formula; symmetry; functional; result
Ga3InO6; R3, #146; GFN1-xTB (tight binding); "cell volume V (hexagonal axes) 331.9 Å³; number of formula units Z 3"
NbNi5; C2/m, #12; PET-OMat-S (machine-learned potential); "unit cell volume 142.3 Å³; number of formula units Z 2"